First-principles data

Formula, Space group, lab value, Theory, Remark, Phonon-limited resistivity at 300 K [μΩ cm]
Ta3TiVN5, P3m1, -, DFT-PBEsol, -, 31
Mg2AuAg, I-4m2, -, DFT-r2SCAN, -, 6
Ca2Ni7P4, Pmn21, -, DFT-PBEsol, -, 87
ordered V3W0.5Mo0.5, P4/mmm, -, DFT-r2SCAN, -, 17
L12 Mg3In, -, -, DFT-PBEsol, -, 6
LaRh2Si2, I4/mmm, -, DFT-r2SCAN, -, 24
Al2ScSn, P4/mmm, -, DFT-r2SCAN, -, 13
Zr6N, P-31m, -, DFT-r2SCAN, -, 90
Li2PtAl, F-43m, -, DFT-r2SCAN, doubtful: two programs disagree under PBEsol, 7
BaSrPdSi, R3m, -, DFT-r2SCAN, -, 58
gold (Au), Fm-3m, "resistivity 2.19 μΩ cm (fcc, 273 K)", DFT-r2SCAN, -, 3
OsO2, P42/mnm, "resistivity 60 μΩ cm (single crystal, 300 K, approximate)", DFT-PBEsol, -, 29
TaTiC, Cm, -, DFT-r2SCAN, -, 126